(010) ZrCrMn surface (space group #6)
functional: RPA, on RPBE's structures
remark: relaxed again to a volume 9% smaller than its try's
ΔE_ads of CO at the RPA level: -2.65 eV